YCoAl5 in P4/mmm by r2SCAN => modulus of rigidity (G) 78.9 GPa, Young modulus 187 GPa, Poisson's ratio σ 0.19, ρ_calc 3.93 g/cm^3, B 99.9 GPa, universal anisotropy index A^U 0.03
Ca3O6Pt in R-3 by r2SCAN => modulus of rigidity (G) 40.5 GPa, Young modulus 108 GPa, Poisson's ratio σ 0.34, ρ_calc 4.93 g/cm^3, B 112 GPa, universal anisotropy index A^U 0.31
BaIr2Sn2 in P4/nmm by r2SCAN => modulus of rigidity (G) 36.1 GPa, Young modulus 97.2 GPa, Poisson's ratio σ 0.35, ρ_calc 10.8 g/cm^3, B 105 GPa, universal anisotropy index A^U 0.09
Pd5Ga3 in Pbam by r2SCAN => modulus of rigidity (G) 41 GPa, Young modulus 113 GPa
Al2As4SnZn in I-4 by r2SCAN+rVV10 => modulus of rigidity (G) 40 GPa, Young modulus 101 GPa
Ba8As5Se in I-4 by r2SCAN+rVV10 => modulus of rigidity (G) 18.6 GPa, Young modulus 47.4 GPa, Poisson's ratio σ 0.27, ρ_calc 5.30 g/cm^3, B 34.8 GPa, universal anisotropy index A^U 0.36
Ti5Pt3 in P-4m2 by r2SCAN => modulus of rigidity (G) 82.1 GPa, Young modulus 215 GPa, Poisson's ratio σ 0.31, ρ_calc 11 g/cm^3, B 189 GPa, universal anisotropy index A^U 0.23
Fe2O4Sr in P21/c by r2SCAN+U => modulus of rigidity (G) 32 GPa, Young modulus 86 GPa
Co2IrMo in Amm2 by r2SCAN => modulus of rigidity (G) 140 GPa, Young modulus 356 GPa, Poisson's ratio σ 0.27, ρ_calc 13.3 g/cm^3, B 261 GPa, universal anisotropy index A^U 0.13
Ni2Pt2W in C2/m by r2SCAN => modulus of rigidity (G) 107 GPa, Young modulus 285 GPa, Poisson's ratio σ 0.33, ρ_calc 17.1 g/cm^3, B 277 GPa, universal anisotropy index A^U 0.87
BiSnY in Cmcm by r2SCAN+rVV10 => modulus of rigidity (G) 35.0 GPa, Young modulus 88.5 GPa, Poisson's ratio σ 0.26, ρ_calc 8.29 g/cm^3, B 60.8 GPa, universal anisotropy index A^U 0.48
HfMoV in Imma by r2SCAN => modulus of rigidity (G) 53.5 GPa, Young modulus 146 GPa, Poisson's ratio σ 0.37, ρ_calc 10.6 g/cm^3, B 183 GPa, universal anisotropy index A^U 0.13